{"formula": "C1 Hf2 Ta1", "sg": "P2₁/m, #11", "xc": "r²SCAN", "volume of the unit cell [Å³]": 1322, "number of atoms in the cell": 80}
{"formula": "Ag2 Pd2 Zn1", "sg": "I4/mmm, #139", "xc": "HISS", "cell volume V (Z = 2) [Å³]": 157.0, "volume per atom [Å³]": 15.70}
{"formula": "Nb3 S2", "sg": "I4/mmm, #139", "xc": "optB86b-vdW", "cell volume V [Å³]": 171.1, "number of atoms in the cell": 10}
{"formula": "B4 In3", "sg": "P3̄m1, #164", "xc": "r²SCAN", "unit cell volume [Å³]": 1009, "number of formula units Z": 9}